Calculations on Cr3Ir (Immm) with GGA-PBEsol yield a unit cell volume (8 atoms) of 95.88 Å³ and a volume per atom of 11.99 Å³.
With rVV10, we obtain for ε-InSe a unit cell volume (8 atoms) of 245.2 Å³.
Calculations on SrPd2P2 (I4/mmm) with r²SCAN yield a unit cell volume (10 atoms) of 176.5 Å³.
Calculations on tetragonal Mn2B (#140) with AM05 yield a unit cell volume of 101.6 Å³ and a number of atoms in the cell of 12.
With PET-MAD-S 1.6 (machine-learned potential), we obtain for anti-K2NiF4-type K4OBr2 a unit cell volume of 440.3 Å³, a number of atoms in the cell of 14 and a volume per atom of 31.45 Å³.
Calculations on Ca4PoTe3 (Pm-3m) with r²SCAN yield a unit cell volume (8 atoms) of 265.6 Å³.
Calculations on tetragonal Sn2AuCu2Pd (#107) with LDA yield a unit cell volume (Z = 2) of 198.2 Å³ and a volume per atom of 16.52 Å³.
With r²SCAN, we obtain for cubic Pt9Rh3Y4 (#223) a unit cell volume of 541.8 Å³, a number of atoms in the cell of 32 and a volume per atom of 16.93 Å³.
Calculations on rhombohedral HgK4P2 (#166) with PET-OMat-S (machine-learned potential) yield a unit cell volume (hexagonal axes) of 768.0 Å³ and a number of atoms in the cell of 21.
Calculations on tetragonal Nb2W3 (#139) with SevenNet-0 (machine-learned potential) yield a unit cell volume of 169.4 Å³, a number of formula units Z of 2 and a volume per atom of 16.94 Å³.
With r2SCAN+rVV10, we obtain for monoclinic NbSe2Cl2 (#12) a unit cell volume (Z = 4) of 467.6 Å³.
With GGA-PBE, we obtain for rhombohedral AlNiIrPt (#160) a unit cell volume (hexagonal axes) of 336.3 Å³ and a number of atoms in the cell of 24.
With r²SCAN, we obtain for VCo4Ni2 (P1) a unit cell volume (Z = 2) of 152.6 Å³.
With r²SCAN, we obtain for orthorhombic Cr8Ta3Si8 (#62) a unit cell volume of 1002 Å³, a number of formula units Z of 4 and a volume per atom of 13.18 Å³.
Calculations on monoclinic In2SrGe (#11) with r²SCAN yield a unit cell volume (8 atoms) of 226.0 Å³.
With GGA-PBEsol, we obtain for monoclinic WCl4 (#12) a unit cell volume (20 atoms) of 496.6 Å³.
With r²SCAN, we obtain for CuHfF2 (P-4) a unit cell volume of 1061 Å³ and a number of atoms in the cell of 80.
Calculations on tetragonal Cu4CsS3 (#123) with GGA-PBE yield a unit cell volume of 155.0 Å³ and a number of atoms in the cell of 8.
With r2SCAN+D3(BJ), we obtain for orthorhombic GaScZnO4 (#74) a unit cell volume of 307.9 Å³ and a number of formula units Z of 4.
Calculations on orthorhombic TiGe2O6 (#58) with r²SCAN yield a unit cell volume (Z = 2) of 174.4 Å³.
With r²SCAN, we obtain for tetragonal GaAg8 (#139) a unit cell volume of 308.3 Å³ and a number of atoms in the cell of 18.
With r²SCAN, we obtain for hexagonal Ca5Si7 (#189) a unit cell volume of 268.9 Å³ and a number of atoms in the cell of 12.
With MACE-MPA-0 (machine-learned potential), we obtain for C14 Laves phase Os2Gd a unit cell volume (12 atoms) of 219.6 Å³.
With r²SCAN, we obtain for Ca5LaZn6 (Cmmm) a unit cell volume of 594.7 Å³ and a number of formula units Z of 2.
With r²SCAN, we obtain for monoclinic Ag2Li4F11 (#8) a unit cell volume (34 atoms) of 403.9 Å³.
With r²SCAN, we obtain for cubic RhW2Ta (#225) a unit cell volume (16 atoms) of 255.9 Å³.
Calculations on tetragonal Ga4SiGeS2 (#82) with GGA-PBEsol yield a unit cell volume of 345.7 Å³ and a number of formula units Z of 2.
With LDA, we obtain for trigonal In2GaPAs2 (#156) a unit cell volume of 151.0 Å³, a number of atoms in the cell of 6 and a volume per atom of 25.16 Å³.
Calculations on cubic GaCo2Zn (#225) with HSE06 yield a unit cell volume (Z = 4) of 183.0 Å³.
With r²SCAN, we obtain for monoclinic BaSrO4 (#12) a unit cell volume (12 atoms) of 186.8 Å³.
Calculations on orthorhombic CuLaSiTe4 (#23) with r2SCAN+rVV10 yield a unit cell volume of 414.1 Å³ and a number of formula units Z of 2.
With SevenNet-0 (machine-learned potential), we obtain for orthorhombic ZrHfSi2O8 (#71) a unit cell volume of 249.8 Å³, a number of atoms in the cell of 24 and a volume per atom of 10.41 Å³.